Calculations on AlAuSc [P63mc, No. 186] with PBEsol yield a unit cell volume of 107.6 Å³, a number of atoms in the cell of 6 and a volume per atom of 17.93 Å³.
Calculations on AlCo [P213, No. 198] with PBEsol yield a unit cell volume of 93.89 Å³ and a number of atoms in the cell of 8.